| crystal | symmetry | theory | result |
|---|---|---|---|
| Cd₅HgS₆ | #157 | PET-OMat-S (machine-learned potential) | volume of the conventional unit cell 315.7 Å³; number of atoms in the cell 12; volume per atom 26.31 Å³ |
| K4CePr3S8 | R-3m | r2SCAN+rVV10 | volume of the unit cell (hexagonal axes) 1341 Å³; number of formula units Z 3 |
| Zn₂SiGeP₄ | #7 | PET-OMat-S+D3(BJ) (machine-learned potential) | unit cell volume 307.3 Å³; number of formula units Z 2 |
| Rb₂CuTaTe₂Se₂ | #43 | r2SCAN+rVV10 | conventional cell volume 2141 Å³; number of atoms in the cell 64 |
| Ir₂Mg₃ | #164 | PET-OMat-S (machine-learned potential) | volume of the conventional unit cell 92.06 Å³; number of formula units Z 1 |
| HgZnSe₂ | #156 | SevenNet-l3i5 (machine-learned potential) | unit cell volume 108.6 Å³; number of formula units Z 1 |
| ZrI (zirconium monoiodide) | #129 | rev-vdW-DF2 | unit cell volume 122.9 Å³; number of formula units Z 2 |
| Na₆Si₃OS₈ | #14 | revPBE | volume of the conventional unit cell (72 atoms) 1742 Å³ |